DFT results

BiCu₄Sr₂As₃ (P4̄m2); r2SCAN; unit cell volume 200.6 Å³; number of atoms in the cell 10
zinc germanium nitride (P2₁/c); LDA; unit cell volume 184.8 Å³; number of formula units Z 4; volume per atom 11.55 Å³
Ge₅Si (Imm2); r2SCAN; unit cell volume 267.9 Å³; number of atoms in the cell 12; volume per atom 22.32 Å³
Be2Si2P3Bi (C2); SCAN+rVV10; unit cell volume (Z = 2) 296.9 Å³